First-principles data

Ga2MgSSe2Te (space group P1, #1)
functional: r²SCAN+D3(BJ)-ATM
CBM effective mass: 0.23 m0

ordered GaP0.2As0.8 (space group I-4m2, #119), +1.6% biaxial strain in the (001) plane
functional: r²SCAN
E_strain: 4.432 meV atom⁻¹
mean in-plane stress (negative in compression): 1.955 GPa

GaPdScY (space group Amm2, #38)
functional: r²SCAN
C44: 3.3 GPa
C55: 56.2 GPa
C66: 54.6 GPa

MnO6PtSr (space group P312, #149)
functional: r²SCAN
energy separation to the next valence band of the same spin: 0.13 eV

BS3Te4Y8 (space group R-3m, #166)
functional: r²SCAN+rVV10
free-carrier plasma energy without interband screening: 2.45 eV
minimum Drude plasma frequency over polarization directions: 1.58 eV
energy of the lowest-lying plasmon: 16.64 eV
fraction of incident sunlight absorbed by an opaque specimen: 58 %
VLT (10 nm film): 52 %
width of the hyperbolic region: 0.00 eV

calcite-type ScBO3 (space group R-3c), F on O's site, in the growth that favours it most
functional: r²SCAN with HSE06 band edges
ΔEf(q = +1) with the Fermi energy at the VBM: -2.97 eV
ΔEf(q = 0) with the Fermi energy at the VBM: 2.35 eV
ΔEf(q = -1) with the Fermi energy at the VBM: 8.21 eV

MgNi7As2 (space group I4/mmm)
functional: r²SCAN
remark: metallic, and in good metals electrons carry most of the heat
B/G: 2.73
longitudinal sound velocity vL: 5.58 km/s
vt: 2.77 km/s
mean sound speed: 3.11 km/s
Debye temperature: 397 K
κL,min: 1.1 W m-1 K-1

Al5PtY3 (space group P-62m, #189)
functional: r²SCAN
C11: 164 GPa
C12: 46.5 GPa
C13: 61.0 GPa
C33: 166 GPa
C44: 90.4 GPa

LiYb4AuO8 (space group Cmmm)
functional: r²SCAN
Li-site Vzz: 0.34 ×10²¹ V/m²
asymmetry parameter of the electric field gradient at Li: 0.00
size of the Li NMR quadrupolar coupling CQ: 0.326 MHz
highest Li NQR frequency: 0.163 MHz

Gd2O11Te4 (space group C2/c, #15)
functional: r²SCAN
tellurium 5p occupation number per atom: 1.9
mean energy of the filled tellurium 5p states measured from the valence band edge: -4.24 eV
oxygen 2p occupation number per atom: 5.0
mean energy of the filled oxygen 2p states measured from the valence band edge: -2.57 eV

Cs3Mo2O6F3 (space group P63/mmc)
functional: r²SCAN
size of the O NMR quadrupolar coupling CQ: 1.15 MHz
highest O NQR frequency: 0.321 MHz
F-site Vzz: -6.61 ×10²¹ V/m²
asymmetry parameter of the electric field gradient at F: 0.45

SrLaCuGaO5 (space group Cc)
functional: r²SCAN
magnetic moment per atom: 0.0 Bohr magnetons per atom